DFT results

* Tl2PbPuBr8 (space group P2/m): r2SCAN+rVV10 electron mass (along c) 36 m_e
* C13H17NO3SSe2 (space group P-1): r2SCAN+rVV10 electron mass (along a) 0.39 m_e
* Na3Li5Cl8 (space group #166): DFT-r2SCAN electron mass (in the ab plane) 0.46 m_e, electron mass (along c) 0.45 m_e
* LiMnInCl4 (space group P21/m): r2SCAN+U+rVV10 electron mass (along b) 1.3 m_e, electron mass (at 15° from the normal to the bc plane) 2.0 m_e, electron mass (at 15° from c) 3.5 m_e
* K2MgSi4O10 (space group P-1): DFT-r2SCAN electron mass (at 14° from a) 0.50 m_e, electron mass (at 4° from the normal to the ac plane) 0.51 m_e, electron mass (at 14° from [101]) 0.55 m_e
* Rb2Cu2ThS4 (space group #12): DFT-r2SCAN electron mass (along b) 0.69 m_e, electron mass (along c) 0.70 m_e, electron mass (normal to the bc plane) 33 m_e
* Rb2MnS3 (space group #64): r2SCAN+rVV10 electron mass (along a) 0.49 m_e, electron mass (along c) 1.1 m_e, electron mass (along b) 1.1 m_e
* Ra4CaMn2MoO12 (space group R3m): r2SCAN+U electron mass (in the ab plane) 5.1 m_e, electron mass (along c) 46 m_e